r2SCAN predicts that tetragonal La-Zn-Ga compound LaZn4Ga3 (P4/mmm, #123) has a states at the Fermi level of 0.24 per eV per atom. r²SCAN+rVV10 with HSE06 band edges predicts that Fm-3m Pt(111) on Pm-3m CsBr(110) (remark: this method failed a lab check: a barrier's change between two metals on one substrate) has an electron barrier of 3.09 eV and a hole barrier of 2.48 eV. rev-vdW-DF2 predicts that rhombohedral In5NP2Sb2 (11-20) (R3m, #160) (4.2 Å slab) has a surface ionization energy of 5.33 eV. r²SCAN+rVV10 gives LaZn5(0001) [P6/mmm]/CaZn2P2(0001) [P-3m1] (remark: this method failed a lab check: work of separation) a work of separation of 1.23 J/m². mTASK gives Al_{In} (site 2 of 2) in tetragonal Mg-Rh-In compound Mg12RhIn3 (P4/mmm, #123) (doped with 16.7% aluminum) a density of states within about 0.4 eV of the Fermi level of 0.347 states/eV per atom. r2SCAN gives orthorhombic Y-Nb-Rh-Bi compound YNbRh2Bi2 (Pmn21, #31) (T/K = 600) a lattice thermal conductivity within one 100 nm grain (a) of 2.2 W/(m K), a lattice thermal conductivity within one 100 nm grain (b) of 1.7 W/(m K) and a lattice thermal conductivity within one 100 nm grain (c) of 2.2 W/(m K). HSE06 gives monoclinic ordered Sr0.25Ca0.75SnO3 (Pm, #6) a calculated widest gap near the Fermi level of 4.025 eV and a calculated gap between filled and empty levels of 4.025 eV. r²SCAN+rVV10 predicts that Pbca ZnAs(001) on Fm-3m LiH(100) has a work of separation of 0.44 J/m², a shortest distance across of 1.67 Å and an interface dipole of 1.54 eV. Experiment gives bulk YGe (Cmcm) a band gap of 0 eV (metallic, no gap). HSEsol gives the (100) surface of YGe (Pnma) (3.9 Å film) a calculated band gap of 0.00 eV. When Au2Al (γ) is measured, the formation enthalpy is -104.7 kJ/mol. r2SCAN predicts that Au2Al (P-62m) has an energy of formation of -0.25 eV per atom. r2SCAN gives tetragonal Nb-Bi compound Nb5Bi (P42/mmc, #131) a shear modulus of 71 GPa and a Young's modulus of 187 GPa. r2SCAN predicts that tetragonal BaSrCaRuO6 (I-4, #82) has an energy of formation of -2.41 eV per atom. r2SCAN gives Be in place of Ga at the interface of Pd(001) on GaAs(001) (0.78×10¹⁴ per cm²) (remark: a nearly equal site gives another shift; the reference site may not be converged; an idealized interface; this method failed its lab check on Si and Ge) a segregation energy (from the interior of GaAs) of -0.26 eV. r2SCAN predicts that tetragonal ordered Mg0.25Cd0.75Te (I-42m, #121) has a powder d of 36.4 pm/V, a largest d with pump and harmonic polarised alike of 49.8 pm/V and a Miller ratio of 0.200 pm/V. r²SCAN+rVV10 gives cubic Ba-Ca-Ag-Bi compound BaCaAgBi (F-43m, #216) (T/K = 300) a cubic forces at classical thermal displacements percent of harmonic of 24, a four phonon percent of heat carrying phonons scattering of 20 and a tunnelling percent of conductivity of 12. r2SCAN gives HfNbN (P4/nmm) a density of 11.24 g/cm³, an energy above competing phases of 45 meV/atom, a cohesive energy of 7.09 eV/atom and a states at Fermi level of 0.49 per eV per atom. r2SCAN gives cubic Mg-Ti-Co compound MgTiCo2 (Fm-3m, #225) a largest spin moment within a sphere of 1.15 μB. Boltzmann equation in PET-OMat, on a structure that the potential relaxed and DFT didn't gives trigonal magnesium nickel oxide MgNiO2 (P-3m1, #164) (temperature: 300) a share of the lattice thermal conductivity that is tunnelling between modes at 300 K by the Boltzmann equation in a learned potential of 4.42 %, a share of the heat-carrying phonons' scattering that is by four-phonon collisions at 300 K by the Boltzmann equation in a learned potential of 8.3 %, a free path beyond which half of the heat is carried at 300 K by the Boltzmann equation in a learned potential of 23.1 nm, a lattice thermal conductivity along a at 300 K by the Boltzmann equation in a learned potential of 16.38 W/(m K), a lattice thermal conductivity along b at 300 K by the Boltzmann equation in a learned potential of 16.38 W/(m K) and a lattice thermal conductivity along c at 300 K by the Boltzmann equation in a learned potential of 11.11 W/(m K). r²SCAN+rVV10 predicts that orthorhombic barium silver gold selenide BaAgAuSe2 (Cmme, #67) has an elastic constant (C11) of 74.3 GPa, an elastic constant (C12) of 30.3 GPa, an elastic constant (C13) of 35.0 GPa, an elastic constant (C22) of 105 GPa, an elastic constant (C23) of 57.2 GPa and an elastic constant (C33) of 77.3 GPa. r²SCAN+rVV10 gives tetragonal potassium silver chloride K3Ag2Cl6 (I4/mmm, #139) a plasma frequency of 2.19 eV, a rms Fermi velocity of 6.55 ×10⁵ m/s, a resistivity times mean free path of 66.9 ×10⁻¹⁶ Ω m², a lowest plasma frequency of 0.02 eV, a highest plasma frequency of 2.68 eV and a resistivity times mean free path along best axis of 44.6 ×10⁻¹⁶ Ω m². SevenNet-0 (machine-learned potential) predicts that monoclinic W-Ir compound W7Ir (C2/m, #12) has a volume of 16.0 Å³ per atom. r²SCAN+rVV10 gives rhombohedral indium telluride In3Te4 (R-3m, #166) (remark: without LO-TO splitting) a top optical phonon of 158 cm⁻¹. r²SCAN+rVV10 predicts that trigonal lead cadmium iodide Pb2CdI6 (P-31m, #162) has a hole mass (in the ab plane) of 1.1 m_e and a hole mass (along c) of 1.2 m_e. r2SCAN gives tetragonal strontium rhodium antimonide SrRh2Sb2 (P4/nmm, #129) a volume of 22.1 Å³ per atom.